Simulation summary

Os5TaTi3Ge (P2_1/m, no. 11), (221) surface
functional: r2SCAN meta-GGA
WF: 4.73 eV

YGe3 (Cmcm, no. 63), (150) surface
functional: DFT-LDA
WF: 4.03 eV

Sn3Zr5Si (P6_3/mcm, no. 193), (21-30) surface
functional: r²SCAN+rVV10
WF: 4.21 eV

In2CuAsS2 (I-4m2, no. 119), (103) surface, terminated by a half layer of In over S
functional: r2SCAN meta-GGA
WF: 5.30 eV

La3Ge3Cl2 (C2/m), (010) surface, ending in La3Ge3Cl2 over La3Ge3Cl2
functional: r²SCAN+rVV10
WF: 3.63 eV

Nb3Te4 (P6_3/m, no. 176), (10-10) surface, terminated by Te over 2 Te
functional: r²SCAN+rVV10
WF: 4.74 eV

Bi3Mn2 (R-3c, no. 167), (0001) surface, 8.7 Å film
functional: HSE12
WF: 3.90 eV

Pt3Co2 (I4/mmm, no. 139), (105) surface, terminated by Pt3Co2 over Pt3Co2
functional: r2SCAN meta-GGA
WF: 5.15 eV

LaTiGe3 (P63/mmc), (10-11) surface, ending in Ge over La
functional: r2SCAN meta-GGA
WF: 3.51 eV

tetragonal Heusler MnRh2Sb, (101) surface, terminated by a half layer of Sb over Rh
functional: r2SCAN meta-GGA
WF: 4.59 eV

La5Bi3 (P63/mcm), (10-10) surface, ending in Bi over La
functional: r²SCAN+rVV10
WF: 3.45 eV

Au4HfLi (C2/m, no. 12), (11-2) surface
functional: r2SCAN meta-GGA
WF: 4.38 eV